DFT results

According to r²SCAN, Sr3ZnRu2O9 [P-3m1] has an E_above_hull of 8 meV atom⁻¹, a cohesive energy (E$_{coh}$) of 5.13 eV/atom and a density of 6.10 g/cc.

At the r²SCAN + spin-orbit coupling level, Sr5Bi3F [I4/mcm] (remark: The undoped crystal's own electrons and holes change the coefficient by 10 μV/K or more up to 10¹⁸ per cm³ at 300 K, up to 10¹⁹ at 600 K and up to 10¹⁹ at 900 K, and the second set's often at heavier doping and lower temperature too. Those values hang on the gap, and on giving electrons and holes the same relaxation time. r2SCAN usually makes a gap too narrow. HSE06 gives these bands a gap of 0.01 eV) shows a Seebeck coefficient S of the undoped material at room temperature of -11 μV/K, a Seebeck coefficient S of the undoped material at 600 K of 12 μV/K and a Seebeck coefficient S of the undoped material at 900 K of 24 μV/K.

At the r²SCAN level, AgGa4 [Cmcm] shows a resistivity–mean free path product along the worst axis of 17.9 ×10⁻¹⁶ Ω m².

According to HSE06, SnNa$_{8}$Si$_{6}$O$_{18}$ [R$\bar{3}$m] has a theoretical lowest direct bandgap of 6.05 eV, a theoretical energy gap including spin-orbit interaction of 5.96 eV and a theoretical lowest direct energy gap with spin–orbit effects of 6.05 eV.

According to HSEsol, ZnCdMgSe$_{3}$ [R3m] has a Debye temperature (elastic) of 227.0 K.

At the r²SCAN level, RhNiLaCa [Amm2] shows an intraband plasma frequency of 1.74 eV, a Fermi velocity v$_{F}$ (rms) of 3.36 ×10⁵ m/s, a ρλ of 59.5 ×10⁻¹⁶ Ω m², an ω$_{p}$,min of 1.28 eV, a maximum Drude plasma frequency of 2.24 eV and a resistivity–mean free path product along the best axis of 40.2 ×10⁻¹⁶ Ω m².

According to PBEsol, AlB$_{4}$N$_{5}$ [I$\bar{4}$m2] has an E$_{form}$ of -1.18 eV/atom.

At the r²SCAN+rVV10 level, SnGd$_{2}$O$_{5}$ [Pbam] shows an E$_{form}$ of -3.13 eV/atom.